NiPTe3 (C2/m) was studied in r2SCAN+rVV10, where its exfoliation energy (E_exf) equals 18.7 meV/Å^2 and its exfoliation energy without dispersion correction equals 3.91 meV/Å^2.
Tl2CeBr6 (R-3) was studied in r2SCAN+rVV10, where its exfoliation energy (E_exf) equals 13.4 meV/Å^2, its energy of exfoliation equals 77 meV atom⁻¹ and its monolayer IP equals 7.21 eV.
Y4TeS2 (R-3m) was studied in r2SCAN+rVV10, where its exfoliation energy (E_exf) equals 140.6 meV/Å^2, its energy of exfoliation equals 273 meV atom⁻¹, its density of states D(EF) of the free-standing layer equals 0.29 per eV per atom, its band overlap energy of an isolated layer equals 0.53 eV and its monolayer work function equals 3.53 eV.
Mg2Al2Te5 (P-3m1) was studied in r2SCAN+rVV10, where its exfoliation energy (E_exf) equals 14.2 meV/Å^2, its energy of exfoliation equals 24 meV atom⁻¹ and its monolayer IP equals 4.66 eV.
NiPdTe2 (Immm) was studied in r2SCAN+rVV10, where its exfoliation energy (E_exf) equals 30.3 meV/Å^2, its energy of exfoliation equals 112 meV atom⁻¹, its density of states D(EF) of the free-standing layer equals 0.42 per eV per atom, its monolayer work function equals 4.49 eV and its net moment μ_net of the free-standing layer equals 1.1 μB per formula unit.
Sn3Se4 (R-3m) was studied in r2SCAN+rVV10, where its exfoliation energy (E_exf) equals 21.2 meV/Å^2 and its exfoliation energy without dispersion correction equals 6.27 meV/Å^2.
Within r2SCAN+rVV10, Ir2Se2BrCl (Pmm2) is found to have an exfoliation energy (E_exf) of 18.9 meV/Å^2, an energy of exfoliation of 56 meV atom⁻¹, an electrostatic potential step across the monolayer of 0.37 eV and a monolayer thickness excluding van der Waals radii of 5.58 Å.
AgMoCl4 (C2/c) was studied in r2SCAN+U+rVV10, where its exfoliation energy (E_exf) equals 12.1 meV/Å^2, its energy of exfoliation equals 51 meV atom⁻¹, its exfoliation energy for a more favorable stacking order equals 12.7 meV/Å^2 and its monolayer IP equals 6.81 eV.
Cu2Mg3Cl8 (C2/m) was studied in r2SCAN+rVV10, where its exfoliation energy (E_exf) equals 14.6 meV/Å^2, its energy of exfoliation equals 52 meV atom⁻¹, its monolayer IP equals 5.93 eV, its electron affinity EEA of the free-standing monolayer equals 2.46 eV and its monolayer thickness excluding van der Waals radii equals 2.91 Å.
InSCl (P21/c) was studied in r2SCAN+rVV10, where its exfoliation energy (E_exf) equals 13.4 meV/Å^2, its energy of exfoliation equals 55 meV atom⁻¹, its monolayer IP equals 7.39 eV and its electron affinity EEA of the free-standing monolayer equals 3.96 eV.
Within r2SCAN+rVV10, PbAc2I2 (R-3m) is found to have an exfoliation energy (E_exf) of 11.0 meV/Å^2, an energy of exfoliation of 44 meV atom⁻¹ and a monolayer IP of 4.49 eV.
Within r2SCAN+rVV10, magnesium indium telluride (MgIn2Te4) (R-3m) is found to have an exfoliation energy (E_exf) of 14.9 meV/Å^2, an energy of exfoliation of 35 meV atom⁻¹ and an exfoliation energy for a more favorable stacking order of 15.1 meV/Å^2.
tellurium dioxide (TeO2) (P-1) was studied in r2SCAN+rVV10, where its exfoliation energy (E_exf) equals 32.4 meV/Å^2, its energy of exfoliation equals 105 meV atom⁻¹, its monolayer IP equals 6.15 eV and its electron affinity EEA of the free-standing monolayer equals 2.80 eV.